{"formula": "BaGeIrSn", "sg": "P4/nmm", "xc": "DFT (r2SCAN)", "unit cell volume [Å³]": 216.4, "number of atoms in the cell": 8, "volume per atom [Å³]": 27.05}
{"formula": "CaSc2Zn6", "sg": "P6/mmm", "xc": "DFT (r2SCAN)", "volume of the unit cell (Z = 1) [Å³]": 163.0}